DFT results

Within HSE06+D3, SnGeTe₂ in R3m is found to have a net magnetic moment of 0.00 μB/formula unit.